crystal; space group; theory; result
BiMoS3; P6_3mc; r²SCAN+rVV10; "unit cell volume (10 atoms) 210.9 Å³; volume per atom 21.09 Å³"
CuCd2InS4; I-42m; HISS; unit-cell volume (16 atoms) 370.0 Å³
BiAlPAs; R3m; PBEsol; "conventional cell volume (hexagonal axes) 646.0 Å³; number of atoms in the cell 24"
TiRuAl2; F-43m; HSE06; unit cell volume (Z = 4) 225.9 Å³
Hg3Pb4; Cm; r²SCAN; "conventional cell volume 395.1 Å³; number of atoms in the cell 14; volume per atom 28.22 Å³"
MnFe3In3GaO12; Cmcm; r²SCAN+U; cell volume V (80 atoms) 918.4 Å³
CsBaTa2S6; C2; r²SCAN; unit cell volume (40 atoms) 1022 Å³
Pb4S2SeTe; C2/m; PBEsol; "unit cell volume 450.5 Å³; number of atoms in the cell 16; volume per atom 28.15 Å³"
Mo2GeN; P63/mmc; r²SCAN+rVV10; unit cell volume (Z = 2) 101.6 Å³
BaAg2GeSSe3; Cm; HSE06; "unit cell volume 421.2 Å³; number of formula units Z 2"
WTe2; Pmn21; r²SCAN+D3; "volume of the unit cell (12 atoms) 313.2 Å³; volume per atom 26.10 Å³"
PdNiSn2; Pmc2_1; PET-OMat-S (machine-learned potential); cell volume V (Z = 2) 147.7 Å³
CoRhNi4Si6; I4/mmm; r²SCAN; cell volume (24 atoms) 269.0 Å³
chalcopyrite MgSiP2; -; revTPSS; "cell volume V 334.2 Å³; number of formula units Z 4"
Li3NbS4; P-43m; PBEsol; "unit cell volume 217.1 Å³; number of formula units Z 1"
elpasolite Cs2NaScBr6; -; PBE; "volume of the conventional unit cell 1430 Å³; number of formula units Z 4; volume per atom 35.76 Å³"